Task: estimate the RPBE result for tetragonal MoNbN$_{2}$ (space group P4/mmm, #123).
Answer: volume of the unit cell 42.77 Å³ and number of atoms in the cell 4

Q: What does PET-OMAD-S (machine-learned potential) give for tetragonal Nb$_{3}$Mo$_{2}$ (space group I4/mmm, #139)?
A: The volume of the unit cell (10 atoms) is 165.5 Å³.

Q: What does rigid-ion Morse (force field) give for Ti3GeO8 (space group Pmmm)?
A: The volume of the unit cell is 122.3 Å³, the number of atoms in the cell is 12 and the volume per atom is 10.19 Å³.

Task: estimate the PET-MAD-S 1.6 (machine-learned potential) result for zinc-blende silicon carbide.
Answer: volume of the unit cell (Z = 4) 82.74 Å³ and volume per atom 10.34 Å³

Q: What does r2SCAN+rVV10 give for monoclinic CaSb$_{2}$F$_{8}$ (space group C2/m, #12)?
A: The volume of the unit cell is 341.2 Å³ and the number of formula units Z is 2.

Q: What does r2SCAN+rVV10 give for Heusler HoCu2In?
A: The volume of the unit cell (Z = 4) is 277.0 Å³.

Q: What does DFT-r2SCAN give for orthorhombic sodium superoxide (space group Pnma, #62)?
A: The volume of the unit cell is 159.6 Å³ and the number of formula units Z is 4.

Q: What does DFT-PBE give for orthorhombic SnHfSi$_{2}$Se$_{8}$ (space group Pmmm, #47)?
A: The volume of the unit cell is 300.2 Å³ and the number of atoms in the cell is 12.